Calculated properties

Calculations on Hg2SnGeP4 [I-4] with SG4 yield a unit cell volume of 374.6 Å³ and a number of formula units Z of 2.
With r2SCAN+U, we obtain for MgTi3O4 [R-3] a cell volume V (hexagonal axes, 48 atoms) of 521.8 Å³.
Calculations on Y3AlBr3 [Pm-3m] with DFT-r2SCAN yield a cell volume (Z = 1) of 198.9 Å³ and a volume per atom of 28.41 Å³.
With DFT (LDA), we obtain for MgSiN2 [P-6m2] a unit cell volume (Z = 1) of 50.04 Å³ and a volume per atom of 12.51 Å³.
Calculations on ZrTi3S8 [Cmmm] with DFT-PBEsol yield a unit cell volume of 477.3 Å³, a number of formula units Z of 2 and a volume per atom of 19.89 Å³.
Calculations on Ca5Mg4Ge4 [I4/m] with DFT-r2SCAN yield a volume of the conventional unit cell (Z = 2) of 635.7 Å³.
Calculations on BaIrAs [P-6m2] with DFT-r2SCAN yield a unit cell volume (Z = 1) of 76.50 Å³.
With DFT (LDA), we obtain for AlIn2GaPSb3 [Pm] a volume of the unit cell of 229.2 Å³ and a number of formula units Z of 1.
Calculations on InGaAs2 [R-3m] with PET-MAD-S 1.6 (machine-learned potential) yield a unit cell volume (hexagonal axes, 12 atoms) of 250.9 Å³.
Calculations on LiInO2 [R-3m] with PET-OMAD-S (machine-learned potential) yield a cell volume (hexagonal axes, 12 atoms) of 130.3 Å³.
With DFT-PBEsol, we obtain for NiAs-type ZrTe a cell volume V (Z = 2) of 92.71 Å³.
Calculations on Sr2LaTaO6 [R-3] with AM05 yield a unit-cell volume (hexagonal axes) of 453.6 Å³ and a number of atoms in the cell of 30.